Calculated properties

r2SCAN run on PdCu2Zn8 [Imm2, #44] finished: Pd 4d orbital occupancy per atom = 9.6, occupied Pd 4d band center relative to the Fermi level = -3.40 eV, Cu 3d orbital occupancy per atom = 9.8, occupied Cu 3d band center relative to the Fermi level = -3.35 eV, Zn 3d orbital occupancy per atom = 10, occupied Zn 3d band center relative to the Fermi level = -7.73 eV